Simulation summary

According to HSE06, a defect pair of a gallium substitutional on aluminum and an oxygen vacancy in theta-aluminum oxide [C2/m, monoclinic] (remark: Ga_Al–v_O(+2) has rearranged away from the named sites) has a transition level above valence band (+2/0) of 2.68 eV and a transition level below conduction band (+2/0) of 3.89 eV.

At the r²SCAN with HSE06 band edges level, a dysprosium substitutional on cadmium in cadmium zinc oxide (CdZn₄O₅) [I-4m2, tetragonal] (remark: 4f levels left out) shows a transition level above valence band (+1/0) of 1.86 eV and a transition level below conduction band (+1/0) of 0.02 eV.

At the DD-RSH-CAM level, a hydrogen vacancy in C₁₂H₁₈Al₂Cl₆S₂ [C2/c, monoclinic] shows a transition level above valence band (+1/0) of 0.73 eV, a transition level below conduction band (+1/0) of 6.29 eV, a transition level above valence band (0/-1) of 5.42 eV and a transition level below conduction band (0/-1) of 1.60 eV.

At the r²SCAN with HSE06 band edges level, a silicon vacancy in Rb₂Li₂SiO₄ [P-1, triclinic] (remark: further charges may be stable) shows a transition level above valence band (+2/+1) of 0.72 eV, a transition level below conduction band (+2/+1) of 5.01 eV, a transition level above valence band (+1/0) of 1.70 eV, a transition level below conduction band (+1/0) of 4.03 eV, a transition level above valence band (0/-1) of 2.48 eV and a transition level below conduction band (0/-1) of 3.25 eV.

According to r²SCAN with HSE06 band edges, B vacancy in MgB12C2 [Imma] (site 8h at 0 0.09 0.68) has a transition level above valence band (0/-1) of 1.84 eV, a transition level below conduction band (0/-1) of 1.10 eV, a transition level above valence band (-1/-2) of 2.53 eV and a transition level below conduction band (-1/-2) of 0.41 eV.

According to r2SCAN, a defect pair of a niobium substitutional on titanium and a titanium vacancy in rutile (titania) (remark: sensitive to the host's soft mode; the host may rearrange around Nb_Ti–v_Ti(+1)) has a transition level above valence band (+1/-3) of 0.28 eV.

According to HSE06, a defect pair of a carbon substitutional on oxygen and interstitial hydrogen in bixbyite indium(III) oxide [Ia-3, cubic] has a transition level above valence band (+1/-1) of 2.46 eV and a transition level below conduction band (+1/-1) of 0.14 eV.

According to r2SCAN, La on Hf's site next to Ta on Hf's site in HfO2 [Pca21] (remark: some electrons of La_Hf–Ta_Hf(-4) may be the host's own; La_Hf–Ta_Hf(-4) may not be converged) has a transition level above valence band (-3/-4) of 4.68 eV.

According to HSE06, Li on Ca's site in orthorhombic CaZrO3 [Pnma] has a transition level above valence band (+1/-1) of 1.00 eV and a transition level below conduction band (+1/-1) of 4.66 eV.

According to HSE06, interstitial O in BaNiO2 [Cmcm] has a transition level above valence band (-1/-2) of 1.31 eV and a transition level below conduction band (-1/-2) of 1.37 eV.

At the HSE06 level, In vacancy in Ag2InAlTe4 [I-4] shows a transition level above valence band (-2/-3) of 1.00 eV and a transition level below conduction band (-2/-3) of 0.52 eV.

At the HSE06 level, a sulfur substitutional on phosphorus in AlGeP [P3m1, trigonal] (1b site (1/3, 2/3, 0.08)) (remark: further charges may be stable) shows a transition level above valence band (+1/0) of 1.25 eV and a transition level below conduction band (+1/0) of 0.04 eV.

At the HSE06 level, B on C's site next to interstitial F in 4H-SiC [P63mc] (remark: B_C–F_i(+4) may not be converged) shows a transition level above valence band (+4/+2) of 0.30 eV and a transition level below conduction band (+4/+2) of 2.84 eV.

According to r²SCAN with HSE06 band edges, the tellurium self-interstitial in MoTeO₆ [R-3, rhombohedral] (remark: further charges may be stable) has a transition level above valence band (+6/+4) of 2.01 eV, a transition level below conduction band (+6/+4) of 0.86 eV, a transition level above valence band (+4/+2) of 2.71 eV and a transition level below conduction band (+4/+2) of 0.16 eV.

According to r²SCAN with HSE06 band edges, O vacancy in K3VO3S [P21/m] (site 4f at 0.05 0.52 0.24) has a transition level above valence band (+1/0) of 2.31 eV and a transition level below conduction band (+1/0) of 2.03 eV.

At the PBE0 level, a defect pair of an aluminum substitutional on zirconium and a gallium substitutional on hafnium in HZO [Pc, monoclinic] (ordered alloy structure) (remark: the host may rearrange around Al_Zr–Ga_Hf(0)) shows a transition level above valence band (0/-2) of 1.77 eV.

At the HSE06 level, Zr on La's site in La4SiO8 [Pnma] (site 4c at 0.01 0.25 0.01) shows a transition level above valence band (+1/0) of 4.81 eV, a transition level below conduction band (+1/0) of 0.89 eV, a transition level above valence band (0/-1) of 4.96 eV, a transition level below conduction band (0/-1) of 0.74 eV, a transition level above valence band (-1/-2) of 5.35 eV and a transition level below conduction band (-1/-2) of 0.35 eV.

According to r²SCAN+rVV10 with HSE06 band edges, an arsenic vacancy in CuAu-I-type Ga₂SbAs has a transition level above valence band (-2/-3) of 0.59 eV and a transition level below conduction band (-2/-3) of 0.07 eV.

At the HSE06 level, the oxygen self-interstitial in strontium bismuth oxide (SrBi₂O₆) [P-31m, trigonal] shows a transition level above valence band (+3/+2) of 0.79 eV, a transition level below conduction band (+3/+2) of 1.98 eV, a transition level above valence band (+2/+1) of 0.98 eV, a transition level below conduction band (+2/+1) of 1.79 eV, a transition level above valence band (+1/0) of 1.87 eV and a transition level below conduction band (+1/0) of 0.90 eV.

According to r²SCAN with HSE06 band edges, interstitial hydrogen in skutterudite cobalt triarsenide [Im-3, cubic] has a transition level above valence band (0/-1) of 0.60 eV and a transition level below conduction band (0/-1) of 0.01 eV.

According to HSE06, a palladium vacancy in PdGeS₃ [C2/m, monoclinic] has a transition level above valence band (-1/-2) of 1.32 eV and a transition level below conduction band (-1/-2) of 0.91 eV.

At the r²SCAN with HSE06 band edges level, a fluorine substitutional on oxygen in barium hafnium oxide (Ba₂Hf₃O₈) [C2/m, monoclinic] (8j site at (0.09, 0.22, 0.89)) shows a transition level above valence band (+1/0) of 4.93 eV and a transition level below conduction band (+1/0) of 0.77 eV.

According to HSE06, interstitial hydrogen in calcium orthostannate [Pbam, orthorhombic] has a transition level above valence band (+1/-1) of 3.75 eV and a transition level below conduction band (+1/-1) of 0.78 eV.

At the DD-RSH-CAM level, an indium substitutional on cadmium in magnesium cadmium selenide (MgCdSe₂) [R3m, rhombohedral] (remark: further charges may be stable) shows a transition level above valence band (+1/0) of 2.98 eV and a transition level below conduction band (+1/0) of 0.04 eV.